First-principles data

SrMg5Al2 (Immm) by r2SCAN meta-GGA → net magnetic moment per f.u. 0.00 μB
Cd3 I3 P1 (P-3m1) by r2SCAN+rVV10 → net magnetic moment per f.u. 0.00 μB
Ga1 Hf1 Ni2 (Fm-3m) by revPBE+D3 → net magnetic moment per f.u. 0.00 μB
Co1 Ir2 (P-3m1) by r2SCAN meta-GGA → net magnetic moment per f.u. 0.00 μB
Fe3 Ir1 Sc2 (R-3m) by mBEEF → net magnetic moment per f.u. 6.34 μB
Ca1 F3 In1 (R3m) by r2SCAN meta-GGA → net magnetic moment per f.u. 0.00 μB
B2 La1 Pt6 (P6/mmm) by r2SCAN meta-GGA → net magnetic moment per f.u. 0.00 μB
Fe4CoSb2Te2 (Cm) by r2SCAN meta-GGA → net magnetic moment per f.u. 13.02 μB
α-HfNI by r2SCAN+D3 → net magnetic moment per f.u. 0.00 μB
Cl2 Cs4 F8 Mg3 (Cmce) by r2SCAN meta-GGA → net magnetic moment per f.u. 0.00 μB
Ti3CuAu2 (P21/m) by r2SCAN meta-GGA → net magnetic moment per f.u. 0.00 μB
C15 GdFe2 (Fd-3m) by vdW-DF2 → net magnetic moment per f.u. 3.52 μB
Ca2 Co2 O5 (Cc) by PBE+U → net magnetic moment per f.u. 0.00 μB
Ru7Fe5B3 (P2/m) by DFT (PBE) → net magnetic moment per f.u. 0.00 μB
Lu1 O6 Sc3 (P1) by r2SCAN meta-GGA → net magnetic moment per f.u. 0.00 μB
B1 MnO by HSE03 (remark: not the ground state) → net magnetic moment per f.u. 4.99 μB
Al1 Co1 Ir1 (F-43m) by DFT-LDA (remark: another spin order may be lower) → net magnetic moment per f.u. 2.09 μB
Au1 F3 Sn1 (P21) by r2SCAN+rVV10 → net magnetic moment per f.u. 0.00 μB
Cd8 O24 Ti7 Zr1 (R3) by r2SCANh → net magnetic moment per f.u. 0.00 μB
B2 Ga1 Ta5 (I4/mcm) by r2SCAN meta-GGA → net magnetic moment per f.u. 0.00 μB
Zr2GeO2 (P-1) by r2SCAN meta-GGA → net magnetic moment per f.u. 0.00 μB
double perovskite Ba2LuReO6 by r2SCAN meta-GGA → net magnetic moment per f.u. 0.00 μB
Co1 Mn1 Si4 (P4/mmm) by r2SCAN meta-GGA (remark: other calculations of this phase find no net moment) → net magnetic moment per f.u. 1.17 μB
La1 O6 Ru1 Sb1 (P312) by HSE06 hybrid DFT (remark: another spin order may be lower) → net magnetic moment per f.u. 2.00 μB